Calculated properties

Compound	Symmetry	Functional	Upper-to-lower edge frequency ratio of the lowest phonon band gap (machine-learning potential, 1 if no gap)	Zero-point vibrational energy (ZPVE) from a machine-learning interatomic potential [meV atom⁻¹]	MLIP vibrational entropy S_vib at 298 K [J/(mol K)]
CaGa5Si3	P21/m	PET-MAD, harmonic, on a structure that the potential relaxed and DFT didn't	1	37.2	296.1